Simulation summary

1. PrRuSn in Pnma: r²SCAN elastic constant (C11) 137 GPa, elastic constant (C12) 69.8 GPa, elastic constant (C13) 85.0 GPa, elastic constant (C22) 178 GPa, elastic constant (C23) 70.3 GPa, elastic constant (C33) 141 GPa
2. MnCuAuZn in F-43m, #216: r²SCAN permittivity at 633 nm (ε1) -12, permittivity at 633 nm (ε2) 5.2